Compound  Space group  System  Theory  Remark  Result
GaPt3Sr2Ge4  P-4m2  -  DFT (r2SCAN)  -  atomic volume 19.9 Å^3/atom
Pd2CuNa2O6  C2/m  -  r2SCAN+U  -  average Na Bader charge 0.88 e; average Cu Bader charge 1.22 e; average Pd Bader charge 1.46 e; average O Bader charge -0.98 e
Cr3Pt  Pm-3n  at 600 K  DFT (r2SCAN)  -  median mean free path of heat-carrying phonons 21 nm; median speed of heat-carrying phonons 2.4 km/s; median relaxation time of heat-carrying phonons 9.0 ps
Ta7B4C4  Immm  -  DFT (r2SCAN)  -  mean atoms-in-molecules (AIM) basin volume for Ta 11.5 Å³; mean atoms-in-molecules (AIM) basin volume for B 8.9 Å³; mean atoms-in-molecules (AIM) basin volume for C 11.4 Å³
MoPd2Ag  P4/mmm  at 16 GPa  TASK  -  magnetic moment 0.80 μB/atom
SrCu6Si2  P4/mmm  -  DFT (r2SCAN)  metallic, and in good metals electrons carry most of the heat  bulk/shear modulus ratio 1.92; speed of sound (longitudinal) 5.24 km/s; transverse wave speed cT 2.90 km/s; mean sound speed 3.23 km/s; Debye temperature 393 K; minimum lattice thermal conductivity κ_min 1.0 W/(m·K)
K2H2AlOF5  Cmcm  Zn substituting for Al, 1 in 4  MS-PBEl  -  cell spin magnetic moment 1 μ_B; largest local magnetic moment (spin contribution) 0.266 μ_B
SrNiAuZn2  Cmcm  -  BEEF-vdW  -  atomic volume 20.7 Å^3/atom
Fr2HgTe2  C2/m  -  r2SCAN+rVV10  -  calculated minimum direct energy gap 1.95 eV; calculated band-gap energy (incl. SOC) 1.59 eV; calculated smallest same-k valence-to-conduction gap with SOC 1.83 eV
BeSe  P-3m1  -  GFN1-xTB (tight binding)  -  lowest zone-center optical phonon frequency (negative if imaginary) 92.80 cm⁻¹
ordered Mg0.125Zn0.875Se  F-43m  free carriers (electrons)  r2SCAN with spin–orbit coupling  -  thermoelectric power at 900 K and a carrier density of 1e+18 cm⁻³ -386 μV K⁻¹; thermoelectric power at 900 K and a carrier density of 1e+19 cm⁻³ -199 μV K⁻¹; thermoelectric power at 900 K and a carrier density of 1e+20 cm⁻³ -68 μV K⁻¹
Tm3U2O10  C2/m  -  r2SCAN+U  4f levels left out  calculated Eg 0.37 eV